Computed values

silver ferrite in P63/mmc, parallel (FM) spin order by r2SCAN-L => largest atomic spin magnetic moment 0.986 μ_B